First-principles data

According to r²SCAN, KScP$_{2}$O$_{6}$ (P6$_{3}$/mmc) has a unit cell volume (20 atoms) of 284.4 Å³.

According to r²SCAN, MgTa$_{2}$O$_{5}$ (Pca2$_{1}$) has a conventional cell volume of 359.4 Å³ and a number of atoms in the cell of 32.

According to r²SCAN, MgNi$_{2}$Zn$_{3}$ (P6/mmm) has a unit cell volume of 84.52 Å³, a number of atoms in the cell of 6 and a volume per atom of 14.09 Å³.

At the r²SCAN level, half-Heusler ZrCoSb (F-43m) shows a unit cell volume (Z = 4) of 223.2 Å³ and a volume per atom of 18.60 Å³.

According to GGA-PBE, InP$_{3}$O$_{9}$ (indium metaphosphate) (Cc) has a unit-cell volume of 723.9 Å³ and a number of formula units Z of 4.

At the PET-OMat-S (machine-learned potential) level, MnSeTe (P2$_{1}$/c) shows a cell volume of 228.4 Å³ and a number of atoms in the cell of 12.

At the GGA-PBEsol level, bcc iron (Im-3m) shows a unit cell volume of 21.59 Å³ and a number of atoms in the cell of 2.

At the GGA-PBEsol level, SiSn (P-6m2) shows a volume of the unit cell (4 atoms) of 107.4 Å³ and a volume per atom of 26.84 Å³.

According to PET-OMAD-S (machine-learned potential), Al$_{3}$Ga$_{2}$Sb$_{2}$As$_{3}$ (Cm) has a volume of the unit cell of 500.6 Å³, a number of atoms in the cell of 20 and a volume per atom of 25.03 Å³.

According to r²SCANh, PbTa$_{2}$O$_{6}$ (lead metatantalate) (R-3m) has a cell volume (hexagonal axes) of 1092 Å³ and a number of formula units Z of 9.

According to r²SCAN, Pd$_{3}$Sb$_{2}$S$_{2}$ (C2/m) has a volume of the conventional unit cell of 569.5 Å³ and a number of atoms in the cell of 28.

At the rev-vdW-DF2 level, N$_{2}$Te$_{3}$O$_{2}$ (C2/c) shows a unit cell volume (28 atoms) of 492.8 Å³.

At the optPBE-vdW level, IrRh3 (I4/mmm) shows a unit cell volume of 114.4 Å³, a number of atoms in the cell of 8 and a volume per atom of 14.30 Å³.

At the GGA-PBE level, Pd$_{3}$In$_{7}$ (Im-3m) shows a volume of the conventional unit cell of 888.0 Å³, a number of atoms in the cell of 40 and a volume per atom of 22.20 Å³.

According to DFT-LDA, Ru7Ir (Fmm2) has a unit cell volume (32 atoms) of 421.6 Å³ and a volume per atom of 13.18 Å³.

At the PET-OMat-S (machine-learned potential) level, PbGeO$_{4}$ (I4$_{1}$md) shows a unit cell volume of 294.7 Å³ and a number of atoms in the cell of 24.

At the r²SCAN level, LaMg11Hg (C2/m) shows a unit cell volume of 612.0 Å³ and a number of formula units Z of 2.

According to r²SCAN, TiFe$_{6}$Sn$_{6}$ (P6/mmm) has a cell volume V of 218.8 Å³ and a number of formula units Z of 1.

According to DFT-LDA, Hf$_{3}$CN$_{2}$ (I4/mmm) has a volume of the conventional unit cell of 135.6 Å³ and a number of atoms in the cell of 12.

At the GGA-PBE level, Ni$_{3}$Pt (P-6m2) shows a unit-cell volume (Z = 1) of 49.84 Å³ and a volume per atom of 12.46 Å³.

According to DFT-LDA, Zr$_{3}$GeO$_{8}$ (P4/mmm) has a volume of the conventional unit cell (12 atoms) of 122.7 Å³.

According to SG4, KNa$_{2}$Au$_{3}$Sb$_{2}$ (R-3m) has a cell volume V (hexagonal axes, 24 atoms) of 611.3 Å³ and a volume per atom of 25.47 Å³.

At the GGA-PBE level, Na$_{3}$LiBr$_{2}$Cl$_{2}$ (Cmm2) shows a volume of the unit cell of 487.2 Å³ and a number of atoms in the cell of 16.

At the MACE-MPA-0 (machine-learned potential) level, K$_{3}$Pb (Pm-3m) shows a unit cell volume (4 atoms) of 190.5 Å³.